Calculated properties

Q: What does r²SCAN+rVV10 give for amorphous Hf-La-Sc-O (cation ratio Hf:La:Sc = 41:37:22) (remark: a learned potential made the glass)?
A: The constant-volume specific heat (harmonic approximation, 500 K) is 0.380 kJ/(kg K) and the constant-volume specific heat (harmonic approximation, 600 K) is 0.391 kJ/(kg K).

Task: estimate the r²SCAN+rVV10 result for amorphous Al-Ba-Hf-O (cation ratio Al:Ba:Hf = 46:38:16) (remark: a learned potential made the glass).
Answer: constant-volume specific heat (harmonic approximation, 100 K) 0.179 kJ/(kg K), constant-volume specific heat (harmonic approximation, 150 K) 0.251 kJ/(kg K), constant-volume specific heat (harmonic approximation, 200 K) 0.307 kJ/(kg K), constant-volume specific heat (harmonic approximation, 250 K) 0.351 kJ/(kg K), constant-volume specific heat (harmonic approximation, 300 K) 0.385 kJ/(kg K) and constant-volume specific heat (harmonic approximation, 400 K) 0.429 kJ/(kg K)

Task: estimate the r²SCAN+rVV10 result for amorphous Al$_{21.7}$O$_{65.2}$P$_{13}$ (remark: a learned potential made the glass).
Answer: constant-volume specific heat (harmonic approximation, 500 K) 0.976 kJ/(kg K) and constant-volume specific heat (harmonic approximation, 600 K) 1.04 kJ/(kg K)

Task: estimate the r²SCAN+rVV10 result for amorphous silicon-antimony-tellurium (15 at.% Si, 21 at.% Sb and 64 at.% Te) (remark: a learned potential made the glass).
Answer: constant-volume specific heat (harmonic approximation, 500 K) 0.220 kJ/(kg K) and constant-volume specific heat (harmonic approximation, 600 K) 0.221 kJ/(kg K)